Calculated properties

ThCaRb₂O₄ (space group P2/m) by r2SCAN meta-GGA → ε(0) 13.2
Pd₃MnO₆ (space group Cmmm) by r2SCAN+U → energy above the convex hull 13 meV atom⁻¹, mass density 6.99 g/cm3
AgLu₄LaS₈ (space group R3m) by DFT (PBEsol) → hole conductivity effective mass (directional harmonic mean) 0.888 mₑ, G_VRH 19.01 GPa, Young's modulus E in the Hill approximation 52.01 GPa, elastic tensor component C11 89.94 GPa, elastic tensor component C12 47.93 GPa
C2H7BaO8P (space group P21/c) by r2SCAN+rVV10 → mean Bader atomic volume of barium 23.3 Å³, mean Bader atomic volume of hydrogen 2.5 Å³, mean Bader atomic volume of carbon 6.6 Å³, mean Bader atomic volume of phosphorus 3.6 Å³, mean Bader atomic volume of oxygen 16.6 Å³
GaVHf (space group Imma), Ti-on-vanadium substitution, 1 out of 12 by optB88-vdW → average DOS within approximately ±0.4 eV of the Fermi level 0.923 states/eV per atom
MnCoPt2Ni2 (space group P2/m) by PET-OMat-S (machine-learned potential) → frequency of the lowest Γ-point optical mode (negative values denote imaginary frequencies) 65.20 1/cm
TiHfBa₂O₆ (space group P4mm), evaluated at temperature T = 600 K by r2SCAN meta-GGA → lattice thermal conductivity 3.4 W m-1 K-1, isotopically pure lattice thermal conductivity 3.4 W m-1 K-1, lattice thermal conductivity κL for 100 nm grains 2.9 W m-1 K-1, lattice thermal diffusivity αL 1.2 mm²/s, constant-volume volumetric heat capacity ρc_v 2.84 MJ/(m³ K), heat-capacity-weighted anharmonic linewidth (% of frequency) 4.5
Tl6SCl4 (space group P4/mnc) by r2SCAN+rVV10 → phonon cutoff frequency 246 1/cm, highest longitudinal-optic mode frequency at the Brillouin zone centre 242 1/cm, mean phonon frequency 82 1/cm, ΘD from the first moment of the phonon DOS 157 K, widest phononic band gap 27 1/cm, zero-point vibrational energy 15.2 meV atom⁻¹
GaNbO4 (space group Pnc2), at 300 K by r2SCAN meta-GGA → median free path ℓ of the phonons that carry heat 21 nm, median group velocity of heat-carrying phonons 3.3 km/s, median lifetime of heat-carrying phonons 4.9 ps
Rh2FeSn (space group I4/mmm), (112) surface, ending in Rh2FeSn over Rh2FeSn by r2SCAN meta-GGA → outward displacement of the outermost Fe atoms relative to the slab centre -0.08 Å, outward displacement of the outermost Rh atoms relative to the slab centre -0.15 Å, outward displacement of the outermost Sn atoms relative to the slab centre 0.23 Å
TiP₂S₈Cl₂ (space group P2₁/c) by r2SCAN+rVV10 → mean Bader atomic volume of titanium 8.8 Å³, mean Bader atomic volume of phosphorus 10.0 Å³, mean Bader atomic volume of sulfur 27.9 Å³, mean Bader atomic volume of chlorine 32.7 Å³
Ta₂Te₃ bilayer by r2SCAN+rVV10 (remark: this method failed a lab check: work of separation) → ideal work of separation 0.349 J/m2
Sc2BiSbO6 (space group R3) by r2SCAN meta-GGA (remark: doubtful) → mean nearest-neighbour (NN) spacing 2.044 Å, c-axis length 14.76 Å
PdNiFe₂N(110) surface (space group P4/mmm), terminated by a half-occupied layer of Fe over NiPdN by r2SCAN meta-GGA → work function Φ 4.37 eV
KYbP₂O₇·2H₂O (space group P2₁/c) by r2SCAN meta-GGA → me* 49.00 mₑ
In₃AgP₂Te₂ (space group P4̄m2) by HSE06 + spin-orbit coupling → σa/τ (undoped, 300 K) 6.3e-06 ×10¹⁸ per Ω m s, σa/τ (undoped, 600 K) 0.0081 ×10¹⁸ per Ω m s, σa/τ (undoped, 900 K) 0.12 ×10¹⁸ per Ω m s, intrinsic σ/τ along c at 300 K 4.8e-06 ×10¹⁸ per Ω m s, intrinsic σ/τ along c at 600 K 0.0066 ×10¹⁸ per Ω m s, intrinsic σ/τ along c at 900 K 0.10 ×10¹⁸ per Ω m s